Computed values

* La2RhGa5 (Cmcm): r²SCAN interband ε2 (3 eV) 18, interband ε2 (5 eV) 7.4
* Mg5Ag (Cm): r²SCAN interband ε2 (0.5 eV) 48, interband ε2 (0.75 eV) 25, interband ε2 (1 eV) 66, interband ε2 (1.25 eV) 84, interband ε2 (1.5 eV) 44, interband ε2 (2 eV) 13
* CaFeBN (P4/nmm): r²SCAN interband ε2 (0.5 eV) 69, interband ε2 (0.75 eV) 16, interband ε2 (1 eV) 7.7, interband ε2 (1.25 eV) 7.1, interband ε2 (1.5 eV) 5.8, interband ε2 (2 eV) 7.6
* gamma-brass Ag5Zn8: r²SCAN interband ε2 (0.5 eV) 23, interband ε2 (0.75 eV) 27, interband ε2 (1 eV) 48, interband ε2 (1.25 eV) 79, interband ε2 (1.5 eV) 53, interband ε2 (2 eV) 28
* LaIrGa (P63/mmc): r²SCAN interband ε2 (3 eV) 14, interband ε2 (5 eV) 7.0
* Zr5GeBi2 (Pbam): r²SCAN interband ε2 (3 eV) 12, interband ε2 (5 eV) 11
* Ti3Cu4Si6 (I4/mmm): r²SCAN interband ε2 (0.5 eV) 40, interband ε2 (0.75 eV) 46, interband ε2 (1 eV) 45, interband ε2 (1.25 eV) 36, interband ε2 (1.5 eV) 31, interband ε2 (2 eV) 24
* Am2TiO4 (I4/mmm): r2SCAN+U interband ε2 (3 eV) 2.9, interband ε2 (5 eV) 3.8